Calculated properties

Al5P2As2Sb (space group Imm2) by DFT (PBEsol) → hole eff. mass (directional harmonic avg.) 0.329 m_0, shear modulus (VRH average) 39.20 GPa, E_Hill 99.67 GPa, Poisson's ratio (Hill) 0.271, calculated Vickers hardness (empirical relation) 5.919 GPa
BiCuO2 (space group P63/mmc) by DFT (PBEsol) → hole eff. mass (directional harmonic avg.) 1.526 m_0, shear modulus (VRH average) 18.56 GPa, E_Hill 52.63 GPa, elastic stiffness c11 135.2 GPa, elastic stiffness c12 70.84 GPa
C16H10ZnN4O2 (space group P-1) by r2SCAN+D3(BJ) → hole eff. mass (directional harmonic avg.) 2.394 m_0
Al4CuAg3Te8 (space group P-4) by DFT (PBEsol) → hole eff. mass (directional harmonic avg.) 0.241 m_0
Si2AsN3 (space group P2_1) by DFT (PBEsol) → hole eff. mass (directional harmonic avg.) 0.768 m_0
Li2ZnSiTe4 (space group I-42m) by BLYP+D3(BJ)-ATM → hole eff. mass (directional harmonic avg.) 0.363 m_0, shear modulus (VRH average) 14.08 GPa, E_Hill 37.45 GPa, elastic stiffness c11 50.98 GPa, elastic stiffness c12 34.79 GPa
BiInSe2 (space group R3m), +1.5% [1-100] uniaxial strain, lateral dimensions fixed by DFT (LDA) (remark: doubtful: the k-points may have missed a band edge, or a crossing of bands) → hole eff. mass (directional harmonic avg.) 0.135 m_0
CdZrN2 (space group P3m1), on the lattice of ZnZrN2 by DFT (r2SCAN) → hole eff. mass (directional harmonic avg.) 0.477 m_0, elastic stiffness c11 447.3 GPa, elastic stiffness c12 201.7 GPa, elastic stiffness c13 219.0 GPa, elastic stiffness c33 453.6 GPa
Au2LiSbS4 (space group I-4) by SOGGA11 → hole eff. mass (directional harmonic avg.) 0.514 m_0
Rb5CuBiSb (space group R3m) by DFT (PBEsol) → hole eff. mass (directional harmonic avg.) 1.064 m_0, shear modulus (VRH average) 4.78 GPa, E_Hill 12.91 GPa, ω_max(Γ) of the simulation cell 228.1 cm-1, energy relative to the composition-weighted average of Rb5CuSb2 and Rb5CuBi2 in their R-3m forms 0.513 meV/atom, Poisson's ratio (Hill) 0.351
alpha-Bi2O3 (space group P21/c), +2% uniaxial strain along [100], other dimensions held by DFT (PBEsol) → hole eff. mass (directional harmonic avg.) 1.250 m_0, strain energy 1.980 meV/atom, axial stress under uniaxial loading (tensile positive) 2.115 GPa
SrSiCl6 (space group Fm-3m), on the lattice of BaSiCl6 by hybrid DFT (HSE06) (remark: doubtful) → hole eff. mass (directional harmonic avg.) 2.610 m_0
SnSr4GeO8 (space group Cmmm) by LAK (remark: doubtful) → hole eff. mass (directional harmonic avg.) 1.517 m_0
BiScS3 (space group R3c), (0001) plane strained biaxially by -1% by DFT (r2SCAN) (remark: doubtful: two programs disagree under PBEsol) → hole eff. mass (directional harmonic avg.) 0.983 m_0
NbSn2Al3Ca3O14 (space group P321) by DFT (r2SCAN) (remark: doubtful: two programs disagree under PBEsol) → hole eff. mass (directional harmonic avg.) 2.951 m_0, elastic stiffness c11 115.2 GPa, elastic stiffness c12 95.96 GPa
As3Cl14Br (space group I4/m) by hybrid DFT (HSE06) (remark: doubtful) → hole eff. mass (directional harmonic avg.) 5.992 m_0
GaSe2 (space group P1), under uniaxial strain of +1.6% in the [100] direction by SCAN (remark: doubtful) → hole eff. mass (directional harmonic avg.) 1.367 m_0
AlCsH2 (space group Cmcm) by DFT (PBEsol) → hole eff. mass (directional harmonic avg.) 0.290 m_0, shear modulus (VRH average) 7.41 GPa, E_Hill 19.48 GPa, Poisson's ratio (Hill) 0.314, polycrystalline longitudinal elastic wave velocity vl 3.042 km/s
Cs4Sr4P2BiAs (space group I4mm) by DFT (LDA) (remark: doubtful) → hole eff. mass (directional harmonic avg.) 1.060 m_0
Zn2HgCdSe4 (space group P3m1) by r2SCAN+D3(BJ)+SOC → hole eff. mass (directional harmonic avg.) 0.185 m_0
orthophosphoric acid (H3PO4) (space group Cm), pressurized to 2 GPa by r2SCAN+D4 (remark: doubtful) → hole eff. mass (directional harmonic avg.) 2.691 m_0
HfPbS3 (space group Pm-3m) by DFT (r2SCAN) (remark: doubtful) → hole eff. mass (directional harmonic avg.) 0.762 m_0
VBaAsO6 (space group P312) by DFT (PBEsol) → hole eff. mass (directional harmonic avg.) 1.945 m_0, shear modulus (VRH average) 41.15 GPa, E_Hill 109.5 GPa, elastic stiffness c11 220.1 GPa, elastic stiffness c12 116.5 GPa
MgCd3SeTe3 (space group P3m1) by DFT (PBEsol) → hole eff. mass (directional harmonic avg.) 0.223 m_0, shear modulus (VRH average) 12.98 GPa, E_Hill 35.27 GPa, elastic stiffness c11 60.16 GPa, elastic stiffness c12 34.67 GPa